Calculated properties

With DFT (r2SCAN), we obtain for TiFe6Ge6 (P6/mmm) a CV,m at 50 K of 58 J/(mol K), a CV,m at 100 K of 177 J/(mol K), a CV,m at 200 K of 272 J/(mol K), a CV,m at 298 K of 299 J/(mol K), a CV,m at 600 K of 317 J/(mol K) and a CV,m at 1000 K of 322 J/(mol K).
Calculations on ZnCrN2 (Pna21) with DFT (r2SCAN) yield a CV,m at 50 K of 10.8 J/(mol K), a CV,m at 100 K of 30.0 J/(mol K), a CV,m at 200 K of 58.0 J/(mol K), a CV,m at 298 K of 74.4 J/(mol K), a CV,m at 600 K of 92.0 J/(mol K) and a CV,m at 1000 K of 96.8 J/(mol K).
Calculations on TiBO3 (C2/c) with r2SCAN+U yield a CV,m at 50 K of 4.5 J/(mol K), a CV,m at 100 K of 23.0 J/(mol K), a CV,m at 200 K of 57.0 J/(mol K), a CV,m at 298 K of 77.0 J/(mol K), a CV,m at 600 K of 105.5 J/(mol K) and a CV,m at 1000 K of 116.5 J/(mol K).
Calculations on Ca2CuO2Cl2 (I4/mmm) with DFT (r2SCAN) yield a CV,m at 50 K of 32.2 J/(mol K), a CV,m at 100 K of 88.2 J/(mol K), a CV,m at 200 K of 136.5 J/(mol K), a CV,m at 298 K of 154.0 J/(mol K), a CV,m at 600 K of 168.7 J/(mol K) and a CV,m at 1000 K of 172.2 J/(mol K).